Simulation summary

cubic Mn1 Pt6 Zr1 (Fm$\bar{3}$m) by DFT-r2SCAN -> cell volume 502.1 Å³, number of formula units Z 4, volume per atom 15.69 Å³
Pt3S2 (R-3m) by r2SCAN+rVV10 -> cell volume (hexagonal axes) 320.9 Å³, number of formula units Z 3
monoclinic As12 K4 Si7 Sn1 (C2/c) by DFT-r2SCAN -> cell volume (96 atoms) 2508 Å³
kesterite CuAgZnSnS$_{4}$ by DFT-HSE06 -> cell volume 346.0 Å³, number of atoms in the cell 16, volume per atom 21.63 Å³
monoclinic Cu2 Fe1 Sc8 (C2/m) by MACE-MPA-0 (machine-learned potential) -> cell volume 443.1 Å³, number of formula units Z 2
orthorhombic Mo2 Ta1 Te8 Ti1 (Pmm2) by r2SCAN+rVV10 -> cell volume 316.2 Å³, number of atoms in the cell 12, volume per atom 26.35 Å³
purple plague (AuAl2) (Fm-3m) by PET-OMat-S (machine-learned potential) -> cell volume (Z = 4) 221.5 Å³, volume per atom 18.46 Å³
CuPtTeO6 (C2/c) by r2SCAN+U -> cell volume (Z = 4) 405.7 Å³